Calculated properties

formula  space group  method  result
C6H18FeHgN4Sb2Se5  P-1  r2SCAN+rVV10  ΔE_hull 80 meV per atom; cohesive energy 3.78 eV per atom; crystal density 3.77 g/cm3; spin-orbit-corrected formation energy per atom -0.210 eV per atom
LiCrBr4  P2/m  r2SCAN+U+rVV10  ΔE_hull 23 meV per atom; crystal density 4.29 g/cm3
Sr2Al  I4/mmm  r2SCAN  ΔE_hull 74 meV per atom; cohesive energy 2.49 eV per atom; crystal density 2.87 g/cm3
Ba2CoMnAl2F14  C2/c  r2SCAN+U  ΔE_hull 0.0 meV per atom; crystal density 4.64 g/cm3